PBE gives BaGdF5 (space group C2/c) a total magnetic moment of 7.0 μB per formula unit.

PBEsol+SOC predicts that Mn3AgN (space group P-4m2) has a total magnetic moment of 0.00 μB per formula unit.